Calculated properties

| Crystal | Space group | Theory | Electron Frohlich coupling | Electron polaron binding [meV] | Electron polaron mass [m_e] | Hole Frohlich coupling | Hole polaron binding [meV] | Hole polaron mass [m_e] |
|---|---|---|---|---|---|---|---|---|
| dicalcium stannide (Ca2Sn) | #62 | DFT-r2SCAN | 0.436 | 8.7 | 0.28 | 0.526 | 11 | 0.38 |